According to SG4, InB4NSb4 (space group R3m, #160) has a volume of the unit cell (hexagonal axes) of 525.3 Å³ and a number of atoms in the cell of 30.
At the WC level, MgZnAl (space group P-62m, #189) shows a volume of the unit cell (9 atoms) of 158.3 Å³.
According to r²SCAN, infinite-layer SrNiO2 has a volume of the unit cell (4 atoms) of 51.81 Å³.
At the PET-MAD-S 1.6 (machine-learned potential) level, In4Al3Sb7 (space group R3m, #160) shows a volume of the unit cell (hexagonal axes) of 1366 Å³ and a number of formula units Z of 3.
According to GGA-PBEsol, L11 NiCu has a volume of the unit cell (hexagonal axes, Z = 3) of 64.61 Å³.
According to r²SCAN, Mg2RhB6 (space group Pbam) has a volume of the unit cell of 335.5 Å³ and a number of formula units Z of 4.
According to r²SCAN, HfW2N (space group Cmmm) has a volume of the unit cell of 116.7 Å³ and a number of atoms in the cell of 8.
According to MACE-MPA-0 (machine-learned potential), NbV (space group Cmmm, #65) has a volume of the unit cell (Z = 2) of 63.75 Å³.
According to r²SCAN, Cd3Be2Se4Te (space group R3m) has a volume of the unit cell (hexagonal axes) of 757.3 Å³ and a number of atoms in the cell of 30.
According to HSEsol, monoclinic aluminum molybdate has a volume of the unit cell of 2045 Å³ and a number of formula units Z of 8.
According to DFT-LDA, Sc3InS6 (space group R3, #146) has a volume of the unit cell (hexagonal axes) of 610.1 Å³ and a number of atoms in the cell of 30.
At the rVV10 level, SbPTeSe2 (space group Cm, #8) shows a volume of the unit cell of 566.4 Å³ and a number of atoms in the cell of 20.
At the r2SCAN+rVV10 level, Ni3Zn3Si (space group R-3m, #166) shows a volume of the unit cell (hexagonal axes, 21 atoms) of 261.4 Å³.
According to TPSS, Pt3CuAl4 (space group R3, #146) has a volume of the unit cell (hexagonal axes) of 345.0 Å³ and a number of formula units Z of 3.
At the revTPSS level, ZnAgSb (space group F-43m) shows a volume of the unit cell of 253.2 Å³ and a number of atoms in the cell of 12.
At the rigid-ion Morse (force field) level, GeTiO4 (space group Cmmm, #65) shows a volume of the unit cell (Z = 2) of 119.1 Å³ and a volume per atom of 9.925 Å³.